Simulation summary

YVN2 [P63/mmc] by DFT-HSE06 → calculated direct band gap 0.87 eV
orthorhombic B$_3$CsGeO$_7$ [#33] by r2SCAN+rVV10 → calculated direct band gap 5.52 eV [measured: band gap = 5.76 eV]